Simulation summary

formula	space group	method	result
Ni10GeB3	Fm-3m, #225	r2SCAN meta-GGA	Im ε_inter at ħω = 0.5 eV 86; Im ε_inter at ħω = 0.75 eV 65; Im ε_inter at ħω = 1 eV 59; Im ε_inter at ħω = 1.25 eV 38; Im ε_inter at ħω = 1.5 eV 24; Im ε_inter at ħω = 2 eV 22
Y3ZnC3	Pmma	r2SCAN+rVV10	Im ε_inter at ħω = 3 eV 7.7; Im ε_inter at ħω = 5 eV 5.7
Ag2Au5Zn2In	P4/mbm, #127	r2SCAN meta-GGA	Im ε_inter at ħω = 3 eV 4.6; Im ε_inter at ħω = 5 eV 4.2
Ta12Sn3As	Pmmm, #47	r2SCAN meta-GGA	Im ε_inter at ħω = 3 eV 18; Im ε_inter at ħω = 5 eV 13
Sc2PtCuGa4	Amm2, #38	r2SCAN meta-GGA	Im ε_inter at ħω = 0.5 eV 37; Im ε_inter at ħω = 0.75 eV 28; Im ε_inter at ħω = 1 eV 31; Im ε_inter at ħω = 1.25 eV 32; Im ε_inter at ħω = 1.5 eV 28; Im ε_inter at ħω = 2 eV 24
TaCoCuAl	F-43m, #216	r2SCAN meta-GGA	Im ε_inter at ħω = 0.5 eV 38; Im ε_inter at ħω = 0.75 eV 23; Im ε_inter at ħω = 1 eV 36; Im ε_inter at ħω = 1.25 eV 49; Im ε_inter at ħω = 1.5 eV 36; Im ε_inter at ħω = 2 eV 28
Ca12Zn6Al	Im-3	r2SCAN meta-GGA	Im ε_inter at ħω = 0.5 eV 104; Im ε_inter at ħω = 0.75 eV 42; Im ε_inter at ħω = 1 eV 32; Im ε_inter at ħω = 1.25 eV 28; Im ε_inter at ħω = 1.5 eV 20; Im ε_inter at ħω = 2 eV 7.5
Sr2Rh4ZnSb3	P-4m2	r2SCAN meta-GGA	Im ε_inter at ħω = 0.5 eV 55; Im ε_inter at ħω = 0.75 eV 36; Im ε_inter at ħω = 1 eV 29; Im ε_inter at ħω = 1.25 eV 23; Im ε_inter at ħω = 1.5 eV 18; Im ε_inter at ħω = 2 eV 16
Sc2Ag	I4/mmm	r2SCAN meta-GGA	Im ε_inter at ħω = 3 eV 7.6; Im ε_inter at ħω = 5 eV 3.9
YCu11Zn	C2/m	r2SCAN meta-GGA	Im ε_inter at ħω = 0.5 eV 128; Im ε_inter at ħω = 0.75 eV 81; Im ε_inter at ħω = 1 eV 41; Im ε_inter at ħω = 1.25 eV 28; Im ε_inter at ħω = 1.5 eV 17; Im ε_inter at ħω = 2 eV 11
Ta3GeB2	P63/mmc, #194	r2SCAN meta-GGA	Im ε_inter at ħω = 3 eV 14; Im ε_inter at ħω = 5 eV 14
TaPd5	Cmmm, #65	r2SCAN meta-GGA	Im ε_inter at ħω = 0.5 eV 34; Im ε_inter at ħω = 0.75 eV 33; Im ε_inter at ħω = 1 eV 32; Im ε_inter at ħω = 1.25 eV 32; Im ε_inter at ħω = 1.5 eV 36; Im ε_inter at ħω = 2 eV 36